DFT results

crystal	space group	theory	unscreened plasma energy of free electrons [eV]	lowest plasmon [eV]	plasmonic quality −ε1/ε2 at 633 nm	sunlight absorbed by an opaque piece [%]	daylight through a 10 nm film [%]	mean interband ε2 from 800 to 2500 nm
Mg7Au intermetallic	Fm-3m	r²SCAN	7.23	11.20	2.4	13	24	55